Calculated properties

When C26H26O8 (P-1) is calculated with r2SCAN+rVV10 shifted to the HSE06 gap, the long-wavelength refractive index is 1.75, the high-frequency dielectric constant ε_∞ is 3.06, the n(589 nm) is 1.80, the birefringence in the long-wavelength limit is 0.248, the Δn(589 nm) is 0.282 and the V_d is 21.
When skutterudite CeRu4P12 is calculated with DFT-r2SCAN, the enthalpy of formation is -0.77 eV per atom.
We ran HSE06+D3(BJ) on Hf2TaSe4Te2 (C2/m) (+2.25% shear strain between [010] and [001]) and found that its DOS near E_F (about ±0.2 eV) is 0.223 states/eV per atom.
We ran DFT-r2SCAN on CaWO4 (P2/c) (temperature: 300 K) and found that its median velocity of phonons carrying heat along the worst-conducting direction is 1.8 km/s and its median lifetime of the phonons responsible for heat conduction along the hardest heat-flow direction is 3.9 ps.
When GaBr2I (C2/m) (under 1 GPa) is calculated with HSE06+BSE, the binding energy of the lowest Q = 0 exciton is 1.118 eV, the lowest bright exciton energy is 3.128 eV and the n_BSE(589 nm) is 2.173.
We ran r2SCAN with HSE06 band edges on a substitutional thulium impurity at the magnesium site (Tm_Mg) in Mg6TiO8 (Fm-3m) (remark: further charges may be stable) and found that its zero-phonon line energy E_ZPL for capture of a hole by the defect with charge 0 is 4.60 eV, its reorganisation energy λ for hole capture by a centre of charge 0 is 0.70 eV, its avg. phonon energy (h⁺ capture at q = 0) is 78 meV, its lower limit of the Huang-Rhys parameter for hole capture at q = 0 is 8.9, its ΔE_b (classical, nonradiative hole capture, q = 0) is 5.48 eV and its E_em (radiative h⁺ capture, initial charge 0) is 3.91 eV.
When C on O's site in Cu2HgO4 (I41/a) (in equilibrium with the phases into which the crystal would decompose) is calculated with r2SCAN with HSE06 band edges (remark: further charges may be stable), the defect formation energy at mid-gap is 7.31 eV.
When K2Te(1 1 0) surface (Fm-3m) (top layer a half-occupied layer of K2Te, then K2Te) is calculated with r2SCAN+rVV10, the Te surface-atom displacement along the outward normal, referenced to the slab center is -0.12 Å and the K surface-atom displacement along the outward normal, referenced to the slab center is -0.03 Å.
When C13H14Cl2SiZr (P-1) is calculated with r2SCAN+rVV10, the elastic stiffness C11 is 21.8 GPa, the elastic stiffness C12 is 8.8 GPa, the elastic stiffness C13 is 9.1 GPa, the elastic stiffness C22 is 19.3 GPa, the elastic stiffness C23 is 7.8 GPa and the elastic stiffness C33 is 24.8 GPa.
When F-43m ZnTe(100) on F-43m CdS(100), fit 2 is calculated with r2SCAN+rVV10 with dielectric-dependent hybrid r2SCAN band edges, the valence band offset of ZnTe with respect to CdS is 1.51 eV.
We ran G0W0+BSE on LiN3 (C2/m) and found that its binding energy of the lowest Q = 0 exciton is 2.950 eV, its lowest bright exciton energy is 6.812 eV and its n_BSE(589 nm) is 1.732.
We ran revPBE on ZnB12O14(OH)10 (P21/c) and found that its enthalpy of formation is -1.82 eV per atom.
We ran r2SCAN with HSE06 band edges on a lithium monovacancy (V_Li) in Li3BN2 (P21/c) (Wyckoff position 4e at (0.25, 0.51, 0.12)) (remark: further charges may be stable) and found that its free-to-bound emission linewidth at 300 K (electron capture in charge state 0) is 0.60 eV.
When Li3TbY2S6 (C2/m) is calculated with DFT-r2SCAN, the d_NN(Li–S) is 2.73 Å, the d_NN(Y–S) is 2.73 Å and the d_NN(Tb–S) is 2.74 Å.
When a neutral arsenic self-interstitial (As_i) in Rb2As3 (Fmmm) (30-atom host supercell) is calculated with mBEEF, the calculated maximum gap around the Fermi energy is 0.723 eV and the calculated E_gap (HOMO-LUMO) is 0.000 eV.
We ran r2SCAN+D3(BJ) on C2H5N7O4 (P21/c) (under 1 GPa) and found that its minimum optical phonon frequency ω_min at the Γ point (imaginary modes negative) is 49.05 cm⁻¹.
We ran r2SCAN + SOC on electrons in Lu2MoO6 (C2/c) (remark: The electrons are so heavy that they may hop rather than move in bands, which the calculation assumes) and found that its thermopower at 300 K for a doping level of 1e+18 cm⁻³ is -694 μV K⁻¹, its thermopower at 300 K for a doping level of 1e+19 cm⁻³ is -495 μV K⁻¹, its thermopower at 300 K for a doping level of 1e+20 cm⁻³ is -296 μV K⁻¹ and its thermopower at 300 K for a doping level of 1e+21 cm⁻³ is -92 μV K⁻¹.
When alpha-PbAlO(BO3) is calculated with r2SCAN+D4, the C33 is 159 GPa, the C44 is 96.8 GPa and the C66 is 63.1 GPa.
When Al2SnSe (I-42d) ((110) in-plane biaxial strain of +2%) is calculated with DFT-r2SCAN, the length of lattice vector a is 5.996 Å, the c-axis length is 12.33 Å, the volumetric mass density is 3.771 g/cm3, the mean nearest-neighbour distance is 2.593 Å, the distance from selenium to the closest atom in its first coordination shell is 2.578 Å and the longest center-to-vertex distance in the Se coordination polyhedron is 2.613 Å.
When a substitutional phosphorus impurity at the silicon site (P_Si) (site 7 of 8) in ordered Si0.5Ge0.3125Sn0.1875 (Cm) (substitution level 1/16) is calculated with DFT-PBEsol (remark: doubtful: it relaxed to a cell whose proportions differ from the given one's by over 8%), the DOS near E_F (about ±0.4 eV) is 0.203 states/eV per atom.
When HgCd2O3 (R-3m) is calculated with r2SCAN + SOC (remark: The undoped crystal's own electrons and holes change the coefficient by 10 μV/K or more up to 10¹⁹ per cm³ at 600 K and up to 10²⁰ at 900 K, and the second set's often at heavier doping and lower temperature too. Those values, of which some even have their sign reversed, hang on the gap, and on giving electrons and holes the same relaxation time. r2SCAN usually makes a gap too narrow. HSE06 gives these bands a gap of 1.35 eV), the intrinsic Seebeck coefficient along the a axis at 300 K is -414 μV K⁻¹, the intrinsic Seebeck coefficient along the a axis at 600 K is -173 μV K⁻¹, the intrinsic Seebeck coefficient along the a axis at 900 K is -102 μV K⁻¹, the undoped c-axis Seebeck coefficient at 300 K is -498 μV K⁻¹, the undoped c-axis Seebeck coefficient at 600 K is -241 μV K⁻¹ and the undoped c-axis Seebeck coefficient at 900 K is -171 μV K⁻¹.
When K3Sb (P63/mmc) is calculated with r2SCAN+rVV10, the band-gap shift per unit pressure is 112 meV/GPa, the calculated dE_g/d ln V is -1.56 eV, the calculated hydrostatic deformation potential of the lowest direct gap (dE/d ln V) is -1.72 eV and the hydrostatic bulk modulus is 13.9 GPa.
When Ti3Ta2Mo (P-1) is calculated with DFT-r2SCAN, the Ti 3d partial density of states at the Fermi level per eV per Ti atom is 1.25, the Ta 5d partial density of states at the Fermi level per eV per Ta atom is 1.09 and the Mo 4d partial density of states at the Fermi level per eV per Mo atom is 0.55.
We ran TASK on AsOF (Cc) (+2% biaxial strain in the (100) plane) and found that its hole eff. mass (directional harmonic avg.) is 1.809 mₑ.
We ran DFT-HSE06 on Rb3HSe2O8 (C2/m) and found that its calculated direct gap E_g^dir is 5.95 eV and its calculated SOC-corrected band gap is 5.95 eV.
When Hf(HPO3)2 (P-3) is calculated with r2SCAN+rVV10, the E_coh with spin-orbit coupling is 5.56 eV per atom.
We ran DFT-r2SCAN on Ba2SrFeO6 (I4/m) and found that its DOS near E_F (about ±0.2 eV) is 0.453 states/eV per atom, its near-E_F spin polarization is -99.97 % and its maximum spin magnetic moment on a single atom is 2.495 μ_B.
We ran r2SCAN+rVV10 on a film of Nd(0001) on CaO2(001) (remark: this method failed a lab check: work of separation) and found that its work of separation W_sep is 9.40 J/m^2.
We ran PET-OMAD-S (machine-learned potential) on TiNbZn2 (P4/mmm) (remark: without LO-TO splitting) and found that its highest phonon wavenumber at q = 0 (without LO–TO splitting) is 272 cm⁻¹.
When Ba6P2NF3 (C2/m) is calculated with r2SCAN+rVV10, the K_0 is 25 GPa.
We ran r2SCAN+U+rVV10 on Rb2CuBr4 (P4/mmm) and found that its energy above hull (E_hull) is 19 meV atom⁻¹ and its volumetric mass density is 3.65 g/cm3.
When YCu3Al2 (Cmmm) is calculated with DFT-PBEsol, the minimum optical phonon frequency ω_min at the Γ point (imaginary modes negative) is 97.95 cm⁻¹, the electron-phonon coupling strength λ is 0.298 and the electron mean free path at 300 K is 10.62 nm.